{"formula": "Sr4Sn4O11", "sg": "P1", "xc": "r2SCAN shifted to the HSE06 gap", "refractive index extrapolated to infinite wavelength": 2.17, "ε∞": 4.73, "real refractive index (589 nm)": 2.74, "double refraction at long wavelengths": 0.140, "589 nm birefringence": 1.067, "direct optical absorption onset E_onset at 1 μm⁻¹ [eV]": 2.11}
{"formula": "CsMgZnCl5", "sg": "C2/c", "xc": "r2SCAN+rVV10 shifted to the HSE06 gap", "refractive index extrapolated to infinite wavelength": 1.68, "ε∞": 2.84, "real refractive index (589 nm)": 1.71, "double refraction at long wavelengths": 0.021, "589 nm birefringence": 0.024, "Abbe number": 46}
{"formula": "GeSb4Se7", "sg": "P-3m1", "xc": "r2SCAN+rVV10 shifted to the HSE06 gap", "refractive index extrapolated to infinite wavelength": 5.07, "ε∞": 25.7, "real refractive index (589 nm)": 6.09, "double refraction at long wavelengths": 0.335, "589 nm birefringence": 0.287, "direct optical absorption onset E_onset at 1 μm⁻¹ [eV]": 0.78}
{"formula": "KScSnBr6", "sg": "P-31c", "xc": "r2SCAN+rVV10 shifted to the HSE06 gap", "refractive index extrapolated to infinite wavelength": 1.97, "ε∞": 3.86, "real refractive index (589 nm)": 2.06, "double refraction at long wavelengths": 0.103, "589 nm birefringence": 0.142, "Abbe number": 13}